Formula & Symmetry & Theory & Result \\
\hline
YTi$_3$N$_4$ & P6$_3$/mmc & r²SCAN+SOC & cell volume V (Z = 2) 168.1 Å³ \\
tin thiohypodiphosphate (Sn$_2$P$_2$S$_6$) & Pc & GGA-PBE & cell volume V (20 atoms) 507.2 Å³; volume per atom 25.36 Å³ \\
TlScF$_6$ & R-3 & vdW-DF2 & cell volume V (hexagonal axes) 366.6 Å³; number of formula units Z 3 \\
Ni$_8$In & I4/mmm & r²SCAN & cell volume V (Z = 2) 206.6 Å³; volume per atom 11.48 Å³ \\
Ca$_2$Mg$_2$SiGe & P2$_1$/m & HSE & cell volume V 276.6 Å³; number of atoms in the cell 12; volume per atom 23.05 Å³ \\
AgNiCoO4 & Pbcm & r²SCAN & cell volume V 330.1 Å³; number of formula units Z 4 \\
wurtzite zinc telluride & - & GGA-PBEsol & cell volume V 111.8 Å³; number of atoms in the cell 4; volume per atom 27.95 Å³ \\
stannite Cu$_2$ZnGeTe$_4$ & - & r²SCAN & cell volume V 435.2 Å³; number of atoms in the cell 16 \\
Lu$_2$Mo$_4$O$_{15}$ & P2$_1$/c & r²SCAN+U & cell volume V (42 atoms) 646.8 Å³ \\
chalcopyrite magnesium silicon arsenide & - & SevenNet-l3i5+D3(BJ) (machine-learned potential) & cell volume V (Z = 4) 370.1 Å³ \\
InGa2Al3P6 & R3 & LDA & cell volume V (hexagonal axes) 747.2 Å³; number of formula units Z 3; volume per atom 20.76 Å³ \\
TlMgBiBr$_6$ & P312 & r²SCAN0 & cell volume V 322.5 Å³; number of atoms in the cell 9; volume per atom 35.83 Å³ \\
titanium dioxide (TiO$_2$) & P4$_2$/nmc & GGA-PBE & cell volume V 61.14 Å³; number of atoms in the cell 6 \\
Cd3ZnS3Se & R3m & PET-OMat-S+D3(BJ) (machine-learned potential) & cell volume V (hexagonal axes) 587.0 Å³; number of formula units Z 3 \\
SnGe6Si & P3m1 & PET-OMat-S (machine-learned potential) & cell volume V 200.1 Å³; number of formula units Z 1 \\
Zr$_2$MnRh & Cmmm & MACE-MPA-0 (machine-learned potential) & cell volume V (Z = 4) 273.5 Å³ \\